{"compound": "trigonal Al2 Ca1 Ge2 (10-11) surface", "space_group": "P-3m1", "method": "DFT-PBE", "work function Φ [eV]": 3.6}
{"compound": "tetragonal Cu1 O2 Sn1", "space_group": "P4mm", "system": "ultrathin sheet, 3-layer", "method": "DFT (LDA)", "remark": "doubtful", "work function Φ [eV]": 5.6}